Computed values

According to r2SCAN+rVV10, Y4Sb2TeSe (P2/m) has a stiffness coefficient c46 of 22.9 GPa.